ZnTi2Te4 [Cm] by DFT (r2SCAN) (remark: the magnetic order is undecided) => magnetic moment per formula unit 2.01 μB
RbTaO2(OH)2 [Pmn21] by DFT (r2SCAN) => magnetic moment per formula unit 0.00 μB
KSr2Ca2Ta3S12 [I-42d] by DFT (r2SCAN) => magnetic moment per formula unit 0.00 μB
strontium cerium titanium oxide (Sr3CeTi4O12) [Pm] by r2SCAN+U => magnetic moment per formula unit 0.00 μB
intermetallic Co2Al3 [I4/mmm] by DFT (r2SCAN) (remark: the magnetic order is undecided) => magnetic moment per formula unit 0.00 μB
sodium mercury manganese chloride (Na2HgMnCl6) [R3] by PBEsol+SOC (remark: another spin order may be lower) => magnetic moment per formula unit 5.00 μB
CsGaSn24Ge4Sb4 [F-43m] by hybrid DFT (HSE06) => magnetic moment per formula unit 0.00 μB
lithium thallium tantalum oxide (Li15TlTa16O48) [P-1] by r2SCANh => magnetic moment per formula unit 0.00 μB